Calculated properties

Within r2SCAN, RbGeAs (P63mc, #186) is found to have an inverse effective dielectric constant (1/ε∞ − 1/ε_0) for carrier cooling of 0.0215.